[r²SCAN+rVV10] 2D heterostructure GaTe/GeH: binding energy per unit area = 8.08 meV/Å^2, interfacial distance = 2.83 Å, interface dipole potential step = -0.0257 eV
[r²SCAN+rVV10] 2D heterostructure HfSSe/Sb2Te3: binding energy per unit area = 14.52 meV/Å^2, interfacial distance = 3.499 Å, interface dipole potential step = 0.145 eV